First-principles data

r²SCAN (on a learned potential's structures, which DFT didn't relax again where its forces were small, with any size correction from that potential's own relaxations) run on LiMgH3 (R3c), ion: Mg, by: vacancy, directions: 1 finished: Mg vacancy migration barrier = 1.20 eV